DFT results

Sr$_{3}$Rh$_{7}$Si$_{2}$ in R$\bar{3}$m, rhombohedral | r2SCAN | width of hyperbolic range 0.00 eV | mean interband ε2 from 800 to 2500 nm 54
TaPd$_{8}$ in I4/mmm, tetragonal | r2SCAN | width of hyperbolic range 0.00 eV | mean interband ε2 from 800 to 2500 nm 39
SrZn$_{3}$Sn$_{3}$ in R$\bar{3}$m, rhombohedral | r2SCAN | width of hyperbolic range 0.18 eV | mean interband ε2 from 800 to 2500 nm 41
Y4CuAg3 in P4/mmm | r2SCAN | width of hyperbolic range 0.00 eV | mean interband ε2 from 800 to 2500 nm 29
Mn$_{4}$FeRh$_{5}$ in P4/mmm, tetragonal | r2SCAN | width of hyperbolic range 0.00 eV | mean interband ε2 from 800 to 2500 nm 25
Ta$_{2}$Nb$_{5}$Mo in I4/mmm, tetragonal | r2SCAN | width of hyperbolic range 0.00 eV | mean interband ε2 from 800 to 2500 nm 22
Sr$_{2}$MgNi$_{3}$Sn$_{4}$ in P$\bar{4}$m2, tetragonal | r2SCAN | width of hyperbolic range 0.00 eV | mean interband ε2 from 800 to 2500 nm 27
ErZn2 in Imma | r2SCAN | width of hyperbolic range 0.00 eV | mean interband ε2 from 800 to 2500 nm 40